Simulation summary

Compound  Space group  Case  Theory  Remark  Result
Sr2Al2SiO7  P21  at 600 K  DFT (r2SCAN)  -  phonon frequency at which cumulative κ_lat reaches 50% of the total 57 cm⁻¹; phonon frequency at which cumulative κ_lat reaches 90% of the total 348 cm⁻¹
TaNbS4  Pm  -  r2SCAN+rVV10  -  magnetization M 0.0 Bohr magnetons per atom
Sc4Mg5Co2  P2/m  -  DFT (r2SCAN)  -  intraband plasma frequency 2.42 eV; rms Fermi velocity ⟨v_F²⟩^(1/2) 2.57 ×10⁵ m/s; electrical resistivity times electron MFP 24.4 ×10⁻¹⁶ Ω m²; lowest plasma frequency ωp 1.94 eV; ωp,max 2.86 eV; ρλ product along the best axis 18.3 ×10⁻¹⁶ Ω m²
C11H14ClNO3S  P-1  -  r2SCAN+rVV10  -  mean atoms-in-molecules (AIM) basin volume for C 9.6 Å3; mean atoms-in-molecules (AIM) basin volume for H 6.3 Å3; mean atoms-in-molecules (AIM) basin volume for O 18.2 Å3; mean atoms-in-molecules (AIM) basin volume for N 13.4 Å3; mean atoms-in-molecules (AIM) basin volume for S 5.6 Å3; mean atoms-in-molecules (AIM) basin volume for Cl 29.9 Å3
Mg2NiIr  Fm-3m  -  DFT (r2SCAN)  -  400–700 nm absorption cross section per volume of a sphere in water in the small-particle limit 24 μm²/μm³; 700–1350 nm absorption cross section per volume of a sphere in water in the small-particle limit 4.5 μm²/μm³
Dy2Cu(SO4)2(TeO3)2  P-1  at 300 K  DFT (r2SCAN)  -  phonon frequency at which cumulative κ_lat reaches 50% of the total 45 cm⁻¹; phonon frequency at which cumulative κ_lat reaches 90% of the total 194 cm⁻¹
Mg2Sc2Ti  I4/mmm  -  hybrid DFT (HSE06)  -  DOS within ~0.2 eV of EF 0.380 states/eV per atom
CuAlBr4  P-42c  O_Br  r2SCAN+rVV10 with HSE06 band edges  -  zero-phonon line energy E_ZPL for capture of an electron by the defect with charge 0 2.35 eV; dFC (electron capture, initial charge state 0) 0.39 eV; avg. phonon energy (e⁻ capture at q = 0) 43 meV; configuration-coordinate crossing-point barrier for electron capture by the 0 charge state 2.49 eV; vertical emission energy for radiative electron capture by the 0 state 1.97 eV; full width at half maximum of the emission band at 300 K for electron capture at charge 0 0.37 eV
rhombohedral AgTaO3  R3c  electron transport  r2SCAN + SOC  -  Seebeck coefficient at 300 K and a carrier concentration of 1e+18 cm⁻³ -596 μV/K; Seebeck coefficient at 300 K and a carrier concentration of 1e+19 cm⁻³ -399 μV/K; Seebeck coefficient at 300 K and a carrier concentration of 1e+20 cm⁻³ -214 μV/K; Seebeck coefficient at 300 K and a carrier concentration of 1e+21 cm⁻³ -72 μV/K
CoPdGe  P-62m  -  PBEsol+DMFT at 600 K with a fixed double counting  -  minimum of the magnetic-ion character at the VBM and at the CBM (DMFT, 0 if gapless or if the gap is set by a wide band) 0.00 %
K2NaFeH6  C2/c  -  DFT (r2SCAN)  -  convex hull distance ΔE_hull 0.0 meV/atom; E_coh per atom 2.36 eV per atom; volumetric mass density 2.19 g/cm3
K2NaAs2  C2/c  -  r2SCAN+rVV10  -  dNN(As–As) 2.40 Å; minimum Na–As interatomic distance 3.02 Å; minimum K–As interatomic distance 3.36 Å
MgYIr2Ga2  P-3m1  -2% biaxial strain in the (0001) plane  SCAN+rVV10  -  mean atomic volume 17 Å3/atom
MgPt3O6  Cmmm  -  r2SCAN + SOC  The undoped crystal's own electrons and holes change the coefficient by 10 μV/K or more up to 10¹⁹ per cm³ at 600 K and up to 10²⁰ at 900 K, and the second set's often at heavier doping and lower temperature too. Those values hang on the gap, and on giving electrons and holes the same relaxation time. r2SCAN usually makes a gap too narrow. HSE06 gives these bands a gap of 1.21 eV  undoped electrical conductivity over relaxation time along the c axis at 300 K 0.0028 ×10¹⁸ per Ω m s; undoped electrical conductivity over relaxation time along the c axis at 600 K 0.83 ×10¹⁸ per Ω m s; undoped electrical conductivity over relaxation time along the c axis at 900 K 6.3 ×10¹⁸ per Ω m s
Ti4SnP2S  P-6m2  -  DFT (r2SCAN)  -  abs(CQ) for S 0.505 MHz; position of the highest-frequency peak in the sulfur NQR spectrum 0.253 MHz
BaSeSO6  R3  -0.8% biaxial strain in the (0001) plane  HSE06+BSE  -  EB of the lowest-lying direct exciton 2.751 eV; energy of the lowest optically active exciton 3.669 eV; n(589 nm) with excitonic effects 1.669
Nb5Mo4Mn  P4/mmm  -  DFT (r2SCAN)  -  maximum ρλ over the transport axes 25.9 ×10⁻¹⁶ Ω m²
C21H14N2O3  P21  -  r2SCAN+rVV10  -  number of 2p electrons per nitrogen atom in filled states 3.5; nitrogen 2p band centre (filled states only, valence band top at zero) -4.93 eV
BaSeO4  I41/a  -  DFT (r2SCAN)  -  hole effective mass mh* in the (001) plane 4.6 m0; hole effective mass along c 6.3 m0
chalcopyrite Ga2AsP  -  O_P  r2SCAN with HSE06 band edges  -  ZPL energy for hole capture by the 0 charge state 1.07 eV; Franck-Condon shift dFC for capture of a hole by a center of charge 0 0.15 eV; average phonon energy ⟨ħω⟩ for hole trapping at a defect of charge 0 28 meV; lower bound on the electron–phonon coupling strength (Huang–Rhys S) for hole capture at defect charge 0 5.2; classical NMP hole-capture barrier (initial charge state 0) 1.43 eV; emission maximum assuming radiative hole capture by a center of charge 0 0.92 eV
SnTeHBr  R3m  -  RPA@r2SCAN  -  formation energy from the elements 0.0 eV per atom
CsNiI3  P63/mmc  (10-10) surface, ending in Cs over I, from the bulk band edges  r2SCAN+U+rVV10  -  surface ionisation energy 5.2 eV
NbGe2/ZnO(10-10)  -  -  DFT (r2SCAN)  -  interface energy 0.86 J/m^2
BaScSe2F  P4/mmm  at 300 K  DFT (r2SCAN)  -  κ_lat 4.8 W/m·K; lattice thermal conductivity without isotope scattering 4.8 W/m·K; lattice thermal conductivity of a polycrystal with 100 nm grains 4.0 W/m·K; phononic thermal diffusivity 2.9 mm²/s; CV per unit volume 1.63 MJ/(m³ K); specific-heat-weighted anharmonic phonon linewidth in percent of frequency 2.2